Simulation summary

Within anisotropic Eliashberg theory in r2SCAN, BaRu2P2 (space group I4/mmm) is found to have a superconducting transition temperature from anisotropic Eliashberg theory with the r2SCAN functional of 0.0 K.
Co$_{2}$AsTe$_{2}$ (space group #194) was studied in anisotropic Eliashberg theory in r2SCAN, where its superconducting transition temperature from anisotropic Eliashberg theory with the r2SCAN functional equals 1.2 K.
PtHgCd (space group #47) was studied in anisotropic Eliashberg theory in r2SCAN, where its superconducting transition temperature from anisotropic Eliashberg theory with the r2SCAN functional equals 0.0 K.
Within anisotropic Eliashberg theory in r2SCAN, Tl$_{2}$PdTe$_{3}$ (space group #164) is found to have a superconducting transition temperature from anisotropic Eliashberg theory with the r2SCAN functional of 2.7 K.